crystal; symmetry; functional; computed VBM–CBM gap [eV]
KCaCuCl4; P21/m; HSE; 4.48